DFT results

Compound & Symmetry & Method & Reflectance dip wavelength [nm] & Reflectance at the dip [%] \\
\hline
orthorhombic CsLuAgTe3 & Cmcm, #63 & r2SCAN+rVV10 & 660 & 9 \\